Within DFT-r2SCAN, HgInSbSe [R3m] is found to have a unit-cell volume (hexagonal axes, Z = 3) of 392.3 Å³.